First-principles data

ternary skutterudite Ge3Ir2Se3 [R-3] | derived from AMSET without the carriers' screening of phonons (r2SCAN's bands fitted to HSE06's, with spin-orbit coupling), and from the phonons' Boltzmann equation (r2SCAN) | peak dimensionless figure of merit for electron carriers at 300 K with the calculated phonon thermal conductivity κ_ph 0.05